DFT results

| Formula | Symmetry | Functional | Onset of direct absorption at 1 per μm [eV] | Calculated onset above band gap [eV] | Onset of direct absorption at 10 per μm [eV] | Direct absorption at 589 nm [per μm] | Efficiency of an ideal solar cell 0.5 μm thick by direct absorption [%] |
|---|---|---|---|---|---|---|---|
| C<sub>4</sub>H<sub>14</sub>N<sub>2</sub>O<sub>6</sub>P<sub>2</sub>Zn<sub>2</sub> | P2<sub>1</sub>/c | r²SCAN+rVV10 shifted to the HSE06 gap | 7.35 | 0.28 | 7.72 | 0.00 | 0.0 |
| C15H13AgN8O3 | P-1, #2 | r²SCAN+rVV10 shifted to the HSE06 gap | 4.30 | 0.34 | 4.75 | 0.00 | 0.0 |
| Li6BeO4 | P63mc | r²SCAN shifted to the HSE06 gap | 6.88 | 0.09 | 7.37 | 0.00 | 0.0 |
| MnLi<sub>3</sub>H<sub>7</sub> | Cm | r²SCAN shifted to the HSE06 gap | 3.91 | 1.09 | 5.29 | 0.00 | 0.8 |